compound, symmetry, method, result
FeTiSbO6 (110), #102, r2SCAN+U+rVV10, surface energy per unit area 1.21 J m-2
Sb2Se, #12, r2SCAN+rVV10, EFG Vzz (Se) 15.2 ×10²¹ V/m²; (Vxx − Vyy)/Vzz at the Se site 0.23